Within MPB, on r2SCAN with the gap of HSE06, monoclinic Be2MgTe3 in Cc is found to have a minimum waveguide pitch (two guides, λ = 1550 nm) of 1610 nm.